RhSbO4 (I41md), (101) surface, ending in O over RhO2
functional: DFT (r2SCAN)
vacuum work function: 6.81 eV

Sr2NiHfO6 (Fm-3m)
functional: r2SCAN+SOC
valence-band split-off energy: 0.019 eV
spin splitting ΔEVB: 0.00 meV
k-linear spin-splitting coefficient of the valence band: 0.00 eV Å
conduction-band spin splitting: 0.00 meV
spin-splitting parameter α of the conduction band: 0.00 eV Å

Ba1 Ge3 Pt1 (I4mm, tetragonal)
functional: DFT (r2SCAN)
⟨v_F²⟩^(1/2): 0.78 ×10⁶ m/s
logarithmic average phonon frequency ω_log: 14 meV
Allen–Dynes root-mean-square phonon frequency ω2: 16 meV
Eliashberg function moment 2∫ω α²F(ω) dω: 110 meV²
phonon energy ħω where cumulative λ(ω) reaches λ/2: 16 meV
highest phonon energy ħω_max: 28 meV

TiNb4 (R-3m)
functional: DFT (PBEsol)
atomic volume: 17.3 Å³ per atom

Cr1 Si3 (C2/m, monoclinic)
functional: DFT (r2SCAN)
atomic volume: 14.4 Å³ per atom

H4 O4 P2 Sr1 (C2/c, monoclinic)
functional: r2SCAN+rVV10
modulus of rigidity (G): 15.7 GPa
Young's modulus: 38.5 GPa
Poisson's ratio: 0.22
theoretical density: 2.73 g/cm^3
incompressibility K: 18.3 GPa
Ranganathan–Ostoja-Starzewski anisotropy index: 2.6

MnV2Se4S2 (R3m)
functional: r2SCAN+rVV10
local magnetic moment on Mn: 3.26 Bohr magnetons

Sr2Rh3IrGe4 (P-4m2)
functional: DFT (r2SCAN)
total DOS at the Fermi energy calculated with SOC: 0.26 per eV per atom

WC-type MoN (P-6m2), +3.6% shear strain between [11-20] and [0001]
functional: PET-OMat-S (machine-learned potential)
lowest ω_opt(Γ) (< 0 if imaginary): 328.9 cm^-1

La1 Nb7 O12 (P21/c, monoclinic)
functional: DFT (r2SCAN)
formation enthalpy: -2.80 eV atom⁻¹

Co2 Sc7 Te2 (Imm2, orthorhombic)
functional: DFT (r2SCAN)
unscreened plasma frequency: 1.18 eV
square root of the mean-square Fermi velocity: 1.36 ×10⁵ m/s
λ × ρ0: 53.0 ×10⁻¹⁶ Ω m²
plasma frequency along the direction where it is lowest: 0.42 eV
maximum plasma frequency: 1.90 eV
ρλ product along the best axis: 21.2 ×10⁻¹⁶ Ω m²

stannite-type Cu2ZnGeSe4, neutral Zn vacancy, Zn-rich regime
functional: DFT (r2SCAN)
ΔEf without atomic relaxation: 1.70 eV
change in net magnetic moment: 0.0 Bohr magnetons